DFT results

| Crystal | Space group | Method | Result |
|---|---|---|---|
| Al8 As1 N4 P2 Sb1 | Cm | hybrid DFT (HSE06) | cell volume V (32 atoms) 486.6 Å³; volume per atom 15.21 Å³ |
| WPt5 | P4/mmm | DFT (r2SCAN) | cell volume V 92.20 Å³; number of formula units Z 1 |
| CoNiAl2 | P4/mmm | PET-OMAD-S (machine-learned potential) | cell volume V (Z = 1) 46.00 Å³; volume per atom 11.50 Å³ |
| C1 Si7 | P$\bar{4}$3m | DFT (LDA) | cell volume V (8 atoms) 134.0 Å³ |
| Nb5Te4 | I4/m | DFT-PBEsol | cell volume V 382.5 Å³; number of atoms in the cell 18 |
| Cd1 Mg3 Se4 | P$\bar{4}$3m | DFT (r2SCAN) | cell volume V 215.2 Å³; number of formula units Z 1; volume per atom 26.90 Å³ |
| Hf1 O4 V1 | P2/c | hybrid DFT (HSE06) | cell volume V (Z = 2) 122.5 Å³; volume per atom 10.21 Å³ |
| Na3Tl3PdO8 | R-3m | DFT (r2SCAN) | cell volume V (hexagonal axes) 620.1 Å³; number of formula units Z 3 |
| Rb2KAt3 | P-3m1 | TM | cell volume V (6 atoms) 299.3 Å³ |
| CsPbI3 | I4/mcm | PET-OMat-S (machine-learned potential) | cell volume V (Z = 4) 1013 Å³ |
| Al1 Cu1 In4 Se8 | P$\bar{4}$2m | PET-OMat-S (machine-learned potential) | cell volume V (Z = 1) 399.0 Å³ |
| Ga4 Ti11 Zn9 | Cmmm | DFT (r2SCAN) | cell volume V (48 atoms) 742.1 Å³; volume per atom 15.46 Å³ |
| wurtzite BP | - | MS-B86bl | cell volume V (4 atoms) 47.03 Å³ |
| Co2PdPt5 | I4/mmm | hybrid DFT (HSE06) | cell volume V 234.2 Å³; number of formula units Z 2; volume per atom 14.64 Å³ |
| Ir4 Li3 Mg1 Zn4 | Cm | DFT (r2SCAN) | cell volume V (Z = 2) 326.1 Å³ |
| HgBiSb | P3m1 | HSEsol | cell volume V (Z = 1) 88.38 Å³ |
| Be2 Te3 Zn1 | Cc | DFT (r2SCAN) | cell volume V 587.8 Å³; number of atoms in the cell 24 |
| D019 MoCo$_{3}$ | P6$_{3}$/mmc | DFT (r2SCAN) | cell volume V 92.24 Å³; number of formula units Z 2 |
| Ba8 Pt5 | Amm2 | DFT (r2SCAN) | cell volume V (26 atoms) 911.6 Å³ |
| Ir1 O4 Ru1 | P$\bar{4}$2$_{1}$m | MACE-MPA-0 (machine-learned potential) | cell volume V (Z = 2) 132.4 Å³ |
| Al3 Cu1 Fe2 | P4/mmm | DFT-PBEsol | cell volume V 71.22 Å³; number of formula units Z 1 |
| Cu3 S1 Ta1 Te3 | R3m | r²SCAN+rVV10 | cell volume V (hexagonal axes) 584.9 Å³; number of atoms in the cell 24; volume per atom 24.37 Å³ |
| Ti2SiGe | Pmma | DFT (LDA) | cell volume V 131.8 Å³; number of atoms in the cell 8; volume per atom 16.47 Å³ |
| Cu1 Rh2 Sb1 | Fm$\bar{3}$m | r²SCAN+rVV10 | cell volume V 232.3 Å³; number of formula units Z 4 |